With r2SCAN, we obtain for GeTeO5 in P21 a r2SCAN phonon thermal conductivity in the a direction at 300 K from Boltzmann transport theory of 3.41 W m⁻¹ K⁻¹, a κ_ph(300 K) parallel to b from the Peierls–Boltzmann equation at the r²SCAN level of 6.69 W m⁻¹ K⁻¹, a phonon thermal conductivity along the c axis at 300 K from r2SCAN Boltzmann transport calculations of 2.88 W m⁻¹ K⁻¹, a thermal-conductivity-weighted median phonon mean free path at 300 K from r2SCAN BTE calculations of 15.4 nm, a Tr(κ_L)/3 of the isotopically pure material at 300 K (BTE, r2SCAN functional) of 4.37 W m⁻¹ K⁻¹ and a Γ_4ph/Γ_total of heat-carrying phonons at 300 K (r2SCAN, BTE) of 39.5 %. Calculations on ordered GeSe0.75S0.25 in P-1 with r²SCAN+D4 yield a r2SCAN phonon thermal conductivity in the a direction at 300 K from Boltzmann transport theory of 4.68 W m⁻¹ K⁻¹, a κ_ph(300 K) parallel to b from the Peierls–Boltzmann equation at the r²SCAN level of 4.86 W m⁻¹ K⁻¹, a phonon thermal conductivity along the c axis at 300 K from r2SCAN Boltzmann transport calculations of 1.97 W m⁻¹ K⁻¹, a Γ_4ph/Γ_total of heat-carrying phonons at 300 K (r2SCAN, BTE) of 11.0 %, a thermal-conductivity-weighted median phonon mean free path at 300 K from r2SCAN BTE calculations of 34.0 nm and a Tr(κ_L)/3 of the isotopically pure material at 300 K (BTE, r2SCAN functional) of 4.03 W m⁻¹ K⁻¹. With r2SCAN, we obtain for Li2Ti6O13 in C2/m a r2SCAN phonon thermal conductivity in the a direction at 300 K from Boltzmann transport theory of 3.33 W m⁻¹ K⁻¹, a κ_ph(300 K) parallel to b from the Peierls–Boltzmann equation at the r²SCAN level of 6.32 W m⁻¹ K⁻¹, a phonon thermal conductivity along the c axis at 300 K from r2SCAN Boltzmann transport calculations of 5.61 W m⁻¹ K⁻¹, a thermal-conductivity-weighted median phonon mean free path at 300 K from r2SCAN BTE calculations of 26.0 nm, a Tr(κ_L)/3 of the isotopically pure material at 300 K (BTE, r2SCAN functional) of 5.14 W m⁻¹ K⁻¹ and a Γ_4ph/Γ_total of heat-carrying phonons at 300 K (r2SCAN, BTE) of 14.0 %. Calculations on ScInS3 in R-3 with r²SCAN+rVV10 yield a r2SCAN phonon thermal conductivity in the a direction at 300 K from Boltzmann transport theory of 3.12 W m⁻¹ K⁻¹, a κ_ph(300 K) parallel to b from the Peierls–Boltzmann equation at the r²SCAN level of 3.12 W m⁻¹ K⁻¹, a phonon thermal conductivity along the c axis at 300 K from r2SCAN Boltzmann transport calculations of 3.63 W m⁻¹ K⁻¹, a thermal-conductivity-weighted median phonon mean free path at 300 K from r2SCAN BTE calculations of 68.6 nm, a Tr(κ_L)/3 of the isotopically pure material at 300 K (BTE, r2SCAN functional) of 3.30 W m⁻¹ K⁻¹ and a Γ_4ph/Γ_total of heat-carrying phonons at 300 K (r2SCAN, BTE) of 6.4 %. Calculations on Cd2SnGeP4 in I-4 with r²SCAN+rVV10 yield a r2SCAN phonon thermal conductivity in the a direction at 300 K from Boltzmann transport theory of 13.74 W m⁻¹ K⁻¹, a κ_ph(300 K) parallel to b from the Peierls–Boltzmann equation at the r²SCAN level of 13.74 W m⁻¹ K⁻¹, a phonon thermal conductivity along the c axis at 300 K from r2SCAN Boltzmann transport calculations of 12.38 W m⁻¹ K⁻¹, a thermal-conductivity-weighted median phonon mean free path at 300 K from r2SCAN BTE calculations of 317.4 nm, a Tr(κ_L)/3 of the isotopically pure material at 300 K (BTE, r2SCAN functional) of 13.89 W m⁻¹ K⁻¹ and a Γ_4ph/Γ_total of heat-carrying phonons at 300 K (r2SCAN, BTE) of 16.3 %. With r2SCAN, we obtain for SrLaNiRuO6 in Pc (remark: without scattering by spins) a r2SCAN phonon thermal conductivity in the a direction at 300 K from Boltzmann transport theory of 4.10 W m⁻¹ K⁻¹, a κ_ph(300 K) parallel to b from the Peierls–Boltzmann equation at the r²SCAN level of 3.61 W m⁻¹ K⁻¹, a phonon thermal conductivity along the c axis at 300 K from r2SCAN Boltzmann transport calculations of 4.14 W m⁻¹ K⁻¹, a Tr(κ_L)/3 of the isotopically pure material at 300 K (BTE, r2SCAN functional) of 3.97 W m⁻¹ K⁻¹ and a lattice thermal conductivity along the most conductive direction at 300 K (BTE, r2SCAN) of 4.17 W m⁻¹ K⁻¹. Calculations on Ca3SbBO3 in P6_3/mmc with r²SCAN+rVV10 yield a r2SCAN phonon thermal conductivity in the a direction at 300 K from Boltzmann transport theory of 2.87 W m⁻¹ K⁻¹, a κ_ph(300 K) parallel to b from the Peierls–Boltzmann equation at the r²SCAN level of 2.87 W m⁻¹ K⁻¹, a phonon thermal conductivity along the c axis at 300 K from r2SCAN Boltzmann transport calculations of 3.66 W m⁻¹ K⁻¹, a thermal-conductivity-weighted median phonon mean free path at 300 K from r2SCAN BTE calculations of 22.1 nm, a Tr(κ_L)/3 of the isotopically pure material at 300 K (BTE, r2SCAN functional) of 3.18 W m⁻¹ K⁻¹ and a Γ_4ph/Γ_total of heat-carrying phonons at 300 K (r2SCAN, BTE) of 8.9 %.